Computed values

At the r²SCAN+rVV10 level, CsRbNi9In11 [No. 160] shows a magnetic moment of 0.00 μB/formula unit.
At the r²SCAN level, Sr3MgSi8 [P-3m1] shows a net moment of 0.00 μB/formula unit.
According to vdW-DF-C09, ReAg2Cl6 [R-3] (remark: other calculations of this phase find no net moment) has a total magnetic moment per formula unit of 3.00 μB.
At the WC level, MgLa2CrO6 [No. 148] (remark: another spin order may be lower) shows a M_tot per f.u. of 2.0 μ_B.
At the PBEsol level, Cu3Zn2S4 [No. 6] shows a total magnetic moment of 0.00 μB/formula unit.
According to r²SCAN+rVV10, Ti2Ni3As4 [No. 6] (remark: the magnetic order is undecided) has a total magnetic moment of 0.14 μB per formula unit.
According to r²SCAN, Sr2MgH6 [No. 164] has a total magnetic moment of 0.00 μB per formula unit.
At the r²SCAN level, NdZnSbO [No. 129] (remark: 4f moments left out) shows a total spin moment of 0.00 μB/formula unit.
According to r²SCAN+rVV10, C8H5Mn2NO8 [No. 2] has a total spin moment of 0.00 μB per formula unit.
At the r²SCAN level, Pt6FeIr [No. 164] (remark: another spin order may be lower) shows a magnetic moment per formula unit of 6.29 μB.
At the r²SCAN level, ZnGa2GeN4 [No. 36] shows a magnetic moment per formula unit of 0.00 μB.
According to PBEsol, Mg2Y2MnS6 [No. 12] (remark: another spin order may be lower) has a magnetic moment per formula unit of 5.00 μB.
According to r²SCAN+rVV10, AuInMoS4 [P-3] has a magnetic moment per formula unit of 0.00 μB.
According to optB86b-vdW, MnCoSi [No. 194] (remark: other calculations of this phase find no net moment) has a total magnetic moment of 2.45 μB per formula unit.
At the r²SCAN+rVV10 level, NaNbSb [No. 129] shows a total magnetic moment of 0.00 μB/formula unit.
According to r²SCAN+D4, C2N4S2 [No. 14] has a magnetic moment of 0.00 μB/formula unit.
According to r²SCANh, delafossite AgScO2 [R-3m] has a M_tot per f.u. of 0.00 μ_B.
At the r²SCAN level, Sc4BN5 [No. 36] shows a total spin moment per formula unit of 0.00 μB.
At the r²SCAN level, Ba2LaScO5 [No. 46] shows a magnetic moment per formula unit of 0.00 μB.
According to r²SCAN, Heusler Co2FeGe [No. 225] has a net moment per formula unit of 6.0 μB.
At the r²SCAN level, CrGeO3(OH) [No. 4] shows a net magnetic moment of 0.00 μB/formula unit.
According to HISS, MnFe3PtNi3 [No. 8] (remark: not the ground state) has a magnetic moment of 16.47 μB/formula unit.
At the PBE level, LiHgSBr [No. 51] shows a magnetic moment of 0.00 μB/formula unit.
At the r²SCAN level, Na2BeSiSe4 [No. 82] shows a net magnetic moment of 0.00 μB/formula unit.
At the PBE level, manganosite (manganese(II) oxide) (remark: not the ground state) shows a total spin moment of 4.78 μB/formula unit.
At the LDA (VWN) level, ZrTiCr2N4 [No. 10] (remark: another spin order may be lower) shows a magnetic moment per formula unit of 4.02 μB.
According to PBE, BaCuFeAs2 [No. 22] has a magnetic moment of 0.00 μB/formula unit.
At the vdW-DF3-opt2 level, Ge3As2Te6 [No. 166] shows a total spin moment of 0.00 μB per formula unit.
At the LDA level, Cu4GaVO8 [No. 119] (remark: another spin order may be lower) shows a magnetic moment of 1.98 μB/formula unit.
According to r²SCAN, Y3Pt2AgIn3 [No. 189] has a total magnetic moment of 0.00 μB per formula unit.
According to r²SCAN, CrPS3 [C2/m] (remark: other calculations of this phase find no net moment) has a total spin moment of 3.20 μB per formula unit.
At the LDA level, hexagonal gadolinium oxide (remark: other calculations of this phase find no net moment) shows a net magnetic moment of 14.0 μB per formula unit.